{"compound": "Aurivillius-phase Ta2Bi2BaO9", "space_group": "I4/mmm", "method": "r2SCAN", "Bi NQCC (absolute value) [MHz]": 194, "highest-frequency Bi NQR line [MHz]": 32.4, "EFG tensor eigenvalue Vzz for Ta [×10²¹ V/m²]": 2.24, "EFG asymmetry parameter η at the Ta site": 0.00, "Ta NQCC (absolute value) [MHz]": 172, "highest-frequency Ta NQR line [MHz]": 36.8}
{"compound": "CuInHfSe2S", "space_group": "Cmcm", "method": "r2SCAN", "In NQCC (absolute value) [MHz]": 31.8, "highest-frequency In NQR line [MHz]": 5.18, "EFG tensor eigenvalue Vzz for Hf [×10²¹ V/m²]": -5.56, "EFG asymmetry parameter η at the Hf site": 0.66, "Hf NQCC (absolute value) [MHz]": 453, "highest-frequency Hf NQR line [MHz]": 92.6}
{"compound": "BaIn4Sn3", "space_group": "P4/mmm", "method": "r2SCAN", "In NQCC (absolute value) [MHz]": 162, "highest-frequency In NQR line [MHz]": 26.2}
{"compound": "KCuFeP2O8", "space_group": "P21/c", "method": "r²SCAN+U", "Cu NQCC (absolute value) [MHz]": 92.1, "highest-frequency Cu NQR line [MHz]": 50.0, "EFG tensor eigenvalue Vzz for Fe [×10²¹ V/m²]": 3.15, "EFG asymmetry parameter η at the Fe site": 0.18}
{"compound": "CrLaTeO6", "space_group": "P-31c", "method": "r²SCAN+U", "O NQCC (absolute value) [MHz]": 5.92, "highest-frequency O NQR line [MHz]": 1.68}
{"compound": "TaBaRbO4", "space_group": "P21/m", "method": "r²SCAN+rVV10", "Ba NQCC (absolute value) [MHz]": 50.8, "highest-frequency Ba NQR line [MHz]": 26.7, "EFG tensor eigenvalue Vzz for Ta [×10²¹ V/m²]": -16.8, "EFG asymmetry parameter η at the Ta site": 0.44, "Ta NQCC (absolute value) [MHz]": 1290, "highest-frequency Ta NQR line [MHz]": 271}
{"compound": "Cu2EuSiS4", "space_group": "I-42m", "method": "r2SCAN", "Cu NQCC (absolute value) [MHz]": 27.9, "highest-frequency Cu NQR line [MHz]": 14.0, "EFG tensor eigenvalue Vzz for Si [×10²¹ V/m²]": 0.24, "EFG asymmetry parameter η at the Si site": 0.00, "EFG tensor eigenvalue Vzz for S [×10²¹ V/m²]": 8.70, "EFG asymmetry parameter η at the S site": 0.83}
{"compound": "Ce2O2IBr", "space_group": "P4mm", "method": "r²SCAN+U", "I NQCC (absolute value) [MHz]": 26.4, "highest-frequency I NQR line [MHz]": 7.55, "EFG tensor eigenvalue Vzz for Br [×10²¹ V/m²]": -7.41, "EFG asymmetry parameter η at the Br site": 0.18, "Br NQCC (absolute value) [MHz]": 55.3, "highest-frequency Br NQR line [MHz]": 27.8}
{"compound": "VOF", "space_group": "P21/c", "method": "r²SCAN+U", "O NQCC (absolute value) [MHz]": 0.947, "highest-frequency O NQR line [MHz]": 0.251, "EFG tensor eigenvalue Vzz for F [×10²¹ V/m²]": -7.45, "EFG asymmetry parameter η at the F site": 0.50}
{"compound": "C14H10FNOS", "space_group": "P-1", "method": "r²SCAN+rVV10", "N NQCC (absolute value) [MHz]": 3.66, "highest-frequency N NQR line [MHz]": 2.85, "EFG tensor eigenvalue Vzz for S [×10²¹ V/m²]": 16.4, "EFG asymmetry parameter η at the S site": 0.75, "S NQCC (absolute value) [MHz]": 27.6, "highest-frequency S NQR line [MHz]": 15.0}
{"compound": "ordered FeRu2Ga0.5Al0.5", "space_group": "P4/mmm", "method": "r2SCAN", "Ga NQCC (absolute value) [MHz]": 1.44, "highest-frequency Ga NQR line [MHz]": 0.743, "EFG tensor eigenvalue Vzz for Al [×10²¹ V/m²]": 0.11, "EFG asymmetry parameter η at the Al site": 0.61, "Al NQCC (absolute value) [MHz]": 0.401, "highest-frequency Al NQR line [MHz]": 0.113}
{"compound": "HfGa2Cl6", "space_group": "P-31m", "method": "r²SCAN+rVV10", "Hf NQCC (absolute value) [MHz]": 210, "highest-frequency Hf NQR line [MHz]": 45.0, "EFG tensor eigenvalue Vzz for Cl [×10²¹ V/m²]": 4.35, "EFG asymmetry parameter η at the Cl site": 0.19, "Cl NQCC (absolute value) [MHz]": 8.59, "highest-frequency Cl NQR line [MHz]": 4.32}
{"compound": "NiCo", "space_group": "P-6m2", "method": "r2SCAN", "Ni NQCC (absolute value) [MHz]": 3.19, "highest-frequency Ni NQR line [MHz]": 1.60}
{"compound": "C3HF6KO4S2", "space_group": "C2/c", "method": "r²SCAN+rVV10", "H NQCC (absolute value) [MHz]": 0.201, "highest-frequency H NQR line [MHz]": 0.159}
{"compound": "Cu2HfCa", "space_group": "P4/mmm", "method": "r2SCAN", "Hf NQCC (absolute value) [MHz]": 1255, "highest-frequency Hf NQR line [MHz]": 269, "EFG tensor eigenvalue Vzz for Cu [×10²¹ V/m²]": -1.96, "EFG asymmetry parameter η at the Cu site": 0.00, "Cu NQCC (absolute value) [MHz]": 10.4, "highest-frequency Cu NQR line [MHz]": 5.22}
{"compound": "Pd8TiGe2", "space_group": "C2/m", "method": "r2SCAN", "Ge NQCC (absolute value) [MHz]": 28.1, "highest-frequency Ge NQR line [MHz]": 4.59}
{"compound": "CaPdZn", "space_group": "P-62m", "method": "r2SCAN", "Zn NQCC (absolute value) [MHz]": 5.47, "highest-frequency Zn NQR line [MHz]": 1.47}
{"compound": "La2MgRh3Ga4", "space_group": "P-4m2", "method": "r2SCAN", "Mg NQCC (absolute value) [MHz]": 0.972, "highest-frequency Mg NQR line [MHz]": 0.292}
{"compound": "ScAlIrO6", "space_group": "P-31c", "method": "r2SCAN", "Al NQCC (absolute value) [MHz]": 1.24, "highest-frequency Al NQR line [MHz]": 0.366, "EFG tensor eigenvalue Vzz for O [×10²¹ V/m²]": 6.88, "EFG asymmetry parameter η at the O site": 0.18, "O NQCC (absolute value) [MHz]": 4.26, "highest-frequency O NQR line [MHz]": 1.27}
{"compound": "TlSe-type In0.5Ga0.5Te", "method": "r²SCAN+rVV10", "Ga NQCC (absolute value) [MHz]": 0.836, "highest-frequency Ga NQR line [MHz]": 0.418, "EFG tensor eigenvalue Vzz for Te [×10²¹ V/m²]": -24.9, "EFG asymmetry parameter η at the Te site": 0.66}
{"compound": "CoZnTeO6", "space_group": "P-31c", "method": "r²SCAN+U", "Co NQCC (absolute value) [MHz]": 138, "highest-frequency Co NQR line [MHz]": 29.6, "EFG tensor eigenvalue Vzz for Te [×10²¹ V/m²]": 5.49, "EFG asymmetry parameter η at the Te site": 0.00, "EFG tensor eigenvalue Vzz for O [×10²¹ V/m²]": -13.1, "EFG asymmetry parameter η at the O site": 0.32}
{"compound": "YLiRb2Sb2", "space_group": "Ibam", "method": "r²SCAN+rVV10", "Li NQCC (absolute value) [MHz]": 0.062, "highest-frequency Li NQR line [MHz]": 0.033, "EFG tensor eigenvalue Vzz for Y [×10²¹ V/m²]": 5.35, "EFG asymmetry parameter η at the Y site": 0.75, "EFG tensor eigenvalue Vzz for Sb [×10²¹ V/m²]": 11.3, "EFG asymmetry parameter η at the Sb site": 0.26}
{"compound": "ScKS4", "space_group": "P4/nbm", "method": "r2SCAN", "Sc NQCC (absolute value) [MHz]": 6.39, "highest-frequency Sc NQR line [MHz]": 1.37, "EFG tensor eigenvalue Vzz for S [×10²¹ V/m²]": 24.8, "EFG asymmetry parameter η at the S site": 0.12, "S NQCC (absolute value) [MHz]": 41.6, "highest-frequency S NQR line [MHz]": 20.9}
{"compound": "Yb3GeO", "space_group": "Pnma", "method": "r2SCAN", "O NQCC (absolute value) [MHz]": 0.152, "highest-frequency O NQR line [MHz]": 0.045}